As4PY5 (space group Immm) / r2SCAN / longest P bond length in the first coordination shell 2.899 Å